MgRh₂Ga₄ intermetallic in P4₂/mnm, tetragonal
functional: r²SCAN
V_zz(Mg): 2.84 ×10²¹ V/m²
Mg quadrupolar asymmetry parameter η_Q: 0.60
magnitude of the Mg quadrupole coupling constant: 13.7 MHz
highest ν_NQR(Mg): 3.87 MHz
V_zz(Rh): 4.35 ×10²¹ V/m²
Rh quadrupolar asymmetry parameter η_Q: 0.87

SrPt₂AlSn intermetallic in P2₁/m, monoclinic
functional: r²SCAN
V_zz(Sr): -1.47 ×10²¹ V/m²
Sr quadrupolar asymmetry parameter η_Q: 0.89
magnitude of the Sr quadrupole coupling constant: 10.9 MHz
highest ν_NQR(Sr): 1.69 MHz
V_zz(Al): 0.58 ×10²¹ V/m²
Al quadrupolar asymmetry parameter η_Q: 0.02